Calculated properties

* Ni3PdSb3 in C2/c: r²SCAN+rVV10 volume of the conventional unit cell (28 atoms) 463.1 Å³, volume per atom 16.54 Å³
* cubic Laves phase HfZn2: MACE-MPA-0 (machine-learned potential) volume of the conventional unit cell (24 atoms) 394.3 Å³, volume per atom 16.43 Å³
* YSi2 in P6/mmm: PET-OMat-S (machine-learned potential) volume of the conventional unit cell (Z = 1) 57.41 Å³
* Ag3Sn in Fm-3m: SCAN volume of the conventional unit cell 299.8 Å³, number of atoms in the cell 16
* Ti3Ru in Immm: r2SCAN volume of the conventional unit cell 125.7 Å³, number of atoms in the cell 8
* PbZnSSe in P3m1: WC volume of the conventional unit cell 337.4 Å³, number of formula units Z 3
* ZrW2S6 in C2/m: HSE06+D3(BJ) volume of the conventional unit cell (18 atoms) 332.6 Å³
* Cu2AlGaO4 in P-3m1: PBE volume of the conventional unit cell 86.73 Å³, number of atoms in the cell 8, volume per atom 10.84 Å³